DFT results

| compound | space group | theory | result |
|---|---|---|---|
| Ta2MoMn | Fm-3m, #225 | rSCAN | cell volume 246.8 Å³; number of atoms in the cell 16 |
| Y2Ge5 | Pmmn, #59 | PET-OMat-S (machine-learned potential) | volume of the unit cell (Z = 2) 297.1 Å³; volume per atom 21.22 Å³ |
| Sc2Y | I4/mmm | PBEsol | volume of the conventional unit cell (Z = 2) 155.3 Å³ |
| CsHgOF | P2_1/m, #11 | HSE06 | volume of the conventional unit cell 234.2 Å³; number of formula units Z 2 |